First-principles data

r²SCAN run on cubic ordered AgI0.25Cl0.75 (space group Pm-3m) (remark: doubtful: the cell and its end members may not have kept one structure) finished: ΔE_mix vs. Fm-3m AgCl and Fm-3m AgI = 19.07 meV/atom